Computed values

Formula  Space group  Functional  Result
Mn2Ir3Pt3B2  P4mm  DFT-r2SCAN  unit cell volume 140.3 Å³; number of formula units Z 1
Ba6NaCd2In3  Immm  PET-OMAD-S (machine-learned potential)  conventional cell volume (Z = 2) 900.2 Å³; volume per atom 37.51 Å³